Computed values

compound  symmetry  method  remark  result
SnPdMgLi  F-43m  r²SCAN  -  unit cell volume 269.1 Å³; number of atoms in the cell 16
LaCaBa10  I4/mmm  GGA-PBEsol  -  conventional cell volume (Z = 2) 1287 Å³
BaAuSb  P63/mmc  r2SCAN+rVV10  -  unit cell volume 184.0 Å³; number of formula units Z 2; volume per atom 30.66 Å³
CuCrSe2  R3m  r²SCAN  -  unit cell volume (hexagonal axes) 894.2 Å³; number of formula units Z 12
SnCdSe  P3m1  r2SCAN+SOC  -  conventional cell volume 77.32 Å³; number of formula units Z 1
CoSb2O6  P-31m  r²SCAN  not the ground state  unit cell volume 103.9 Å³; number of atoms in the cell 9; volume per atom 11.54 Å³
VTa  R-3m  r2SCAN+rVV10  -  unit cell volume (hexagonal axes) 940.2 Å³; number of formula units Z 30; volume per atom 15.67 Å³
AlNi12GeSi2  I4/mmm  SevenNet-0 (machine-learned potential)  -  cell volume (Z = 2) 351.6 Å³; volume per atom 10.99 Å³
CdGeN2  I-42d  HSE  -  unit cell volume 208.5 Å³; number of formula units Z 4
PaYO4  Fd-3m  r²SCAN  -  unit cell volume (96 atoms) 1247 Å³
AgNa2F4  Cmmm  SevenNet-0 (machine-learned potential)  -  cell volume 227.6 Å³; number of atoms in the cell 14
alpha-Li3Sb  -  PET-OMat-S (machine-learned potential)  -  volume of the unit cell 158.5 Å³; number of atoms in the cell 8; volume per atom 19.81 Å³
shandite-type Sn2Ni3S2  R-3m  GGA-PBE  -  conventional cell volume (hexagonal axes, Z = 3) 352.1 Å³
MoWSe3Te  P3m1  HSE06+D3(BJ)  -  unit cell volume (12 atoms) 238.1 Å³; volume per atom 19.85 Å³
Ni7Fe5  Cmmm  r²SCAN  -  cell volume V 266.2 Å³; number of atoms in the cell 24
HgK2Br3Cl  Cm  LDA  -  cell volume (Z = 2) 415.7 Å³
Ti2Hf3Se10  C2/m  rVV10  -  cell volume 736.3 Å³; number of atoms in the cell 30
Zr3IrN  Cmcm  r²SCAN  -  unit cell volume 338.8 Å³; number of formula units Z 4
Al2In2N3As  Cmm2  HSE  -  volume of the conventional unit cell (16 atoms) 245.3 Å³
CrNi12Zn3  P4/mmm  r²SCAN  -  unit cell volume (Z = 1) 175.7 Å³
CuRhCa2N  P4/mmm  r²SCAN  -  unit-cell volume 92.50 Å³; number of formula units Z 1
WSe3  Im-3  HSE  -  conventional cell volume (Z = 8) 697.7 Å³
Sn2MgO5  Cmcm  r2SCAN+rVV10  -  unit cell volume 412.5 Å³; number of atoms in the cell 32
AgCa  Cmcm  MACE-MPA-0 (machine-learned potential)  -  unit cell volume 219.0 Å³; number of atoms in the cell 8